- CuMnO2 (C2/m): r2SCAN+U cell volume 92.64 Å³, number of atoms in the cell 8